Calculated properties

Formula & Space group & Method & Result \\
\hline
Al$_4$As$_2$O$_9$ & Pbam, no. 55 & r2SCAN & volume of the conventional unit cell (Z = 2) 337.8 Å³ \\
Ti$_2$Co$_2$In & P4/mbm, no. 127 & r2SCAN & volume of the conventional unit cell (10 atoms) 144.5 Å³ \\
Ti$_3$PtZn$_2$ & P$\bar{3}$m1, no. 164 & SOGGA11 & volume of the conventional unit cell (6 atoms) 97.51 Å³ \\
MgRuSn4 & I4/mcm & r2SCAN & volume of the conventional unit cell 519.4 Å³; number of formula units Z 4 \\
YTaIr$_2$Sb$_2$ & Pmn2$_1$, no. 31 & PBEsol & volume of the conventional unit cell (Z = 2) 252.8 Å³ \\
CdBH$_5$ & C2/c, no. 15 & SOGGA & volume of the conventional unit cell 265.8 Å³; number of atoms in the cell 28; volume per atom 9.494 Å³ \\
Mg$_3$ZnO$_4$ & Pmn2$_1$, no. 31 & r²SCAN+rVV10 & volume of the conventional unit cell 187.5 Å³; number of formula units Z 2 \\
FrScCr$_2$O$_8$ & P$\bar{3}$, no. 147 & r²SCAN+U & volume of the conventional unit cell (Z = 1) 223.4 Å³ \\